First-principles data

With rigid-ion Morse (force field), we obtain for Mg2SiO4 (P-3m1) a unit cell volume (Z = 2) of 150.8 Å³.
Calculations on NaCl-type hafnium carbide with LDA yield a unit cell volume of 96.03 Å³ and a number of atoms in the cell of 8.
With HSE06, we obtain for HfZr2N2 (Immm) a unit cell volume (10 atoms) of 143.0 Å³ and a volume per atom of 14.30 Å³.
With LDA, we obtain for Sn7Ge (I-42m) a unit cell volume of 402.0 Å³ and a number of atoms in the cell of 16.